First-principles data

With PBEsol with the coupling to phonons, we obtain for BaSn (Cmcm) an electronic specific heat coefficient γ of 1.91 mJ/(mol K²).
With r2SCAN meta-GGA, we obtain for Li3AlW2O9 (P3c1) a ρ_calc of 6.43 g/cm^3, a formation energy ΔE_cp relative to the most competing phases of 26 meV per atom and a cohesive energy per atom of 5.86 eV atom⁻¹.
Calculations on scandium(III) selenide (P-31m) with r2SCAN meta-GGA yield a V/N of 24 A^3/atom.
With r2SCAN meta-GGA, we obtain for Na3Y(BO3)2 (P21/c) (remark: without LO-TO splitting) a top zone-centre optical mode of 1387 cm-1.
Calculations on NaSrAgC4 (R3m) with r2SCAN meta-GGA yield a net spin moment of 0.0 μ_B/atom.
With r2SCAN+rVV10, we obtain for RbSbTe2 (R-3m) an E_f of -0.6 eV atom⁻¹.
Calculations on Al3PSb2 (P3m1) with PET-OMAD-S (machine-learned potential) yield an isotropic shear modulus μ (Hill approximation) of 29.40 GPa, an aggregate Young's modulus Y (VRH) of 75.65 GPa, a second-order elastic constant C11 of 102.1 GPa, a second-order elastic constant C12 of 39.99 GPa, a second-order elastic constant C13 of 32.64 GPa and a second-order elastic constant C33 of 116.9 GPa.
With r2SCAN meta-GGA, we obtain for Tl2Cu3O4 (I4/mmm) a ρ_calc of 7.18 g/cm^3, a formation energy ΔE_cp relative to the most competing phases of 60 meV per atom, a cohesive energy per atom of 3.68 eV atom⁻¹ and a total DOS at the Fermi energy of 0.24 per eV per atom.
With GGA-PBEsol, we obtain for rock-salt ScN (Fm-3m) a N(E) within ~0.2 eV of E_F of 0.029 states/eV per atom.
With r2SCAN meta-GGA, we obtain for MgNi3O4 (Pm-3m) a V/N of 9 A^3/atom.
Calculations on alpha-tantalum (+1% equibiaxial strain in (001), other strain components zero) with CHGNet 0.3.0 (machine-learned potential) yield an E_strain of 4.725 meV per atom and a ⟨σ_∥⟩ (tension positive) of 3.893 GPa.
With r2SCAN meta-GGA, we obtain for LaY2PdAg2 (P4/mmm) (remark: the magnetic order is undecided) a net spin moment of 0.0 μ_B/atom.
With r2SCAN+rVV10, we obtain for BiSb2 (P-3m1) a hyperbolic window width ΔE of 0.00 eV, a CIELAB chroma of 4, a CIELAB L* of 90, an a* (redness/greenness) of -3, a CIELAB yellow-blue coordinate b* of -2 and a minimum plasma energy over polarizations of 1.91 eV.
With a learned potential, Reuss's bound at 300 K, on a structure that the potential relaxed and DFT didn't, we obtain for Li4MoO5 (P-1) a Reuss-averaged bulk modulus B_R at 300 K (ML potential) of 72.3 GPa.
Calculations on VNbCB (R3m) with PW91 (remark: doubtful: it includes the strain energy of another functional's geometry) yield an E_f of -0.5 eV atom⁻¹.
Calculations on SrS3 (Imm2) with r2SCAN meta-GGA yield an E_f of -1.1 eV atom⁻¹.